Formula; Symmetry; Theory; N(EF) with SOC [per eV per atom]
AuMgSrSi2; I-4m2, #119; r²SCAN; 0.23
Nb2AcK2O7; I4/mmm, #139; r²SCAN; 0.09
Pu2US6; Immm, #71; r²SCAN; 0.57
AuBiTe2; R-3m, #166; r2SCAN+rVV10; 0.40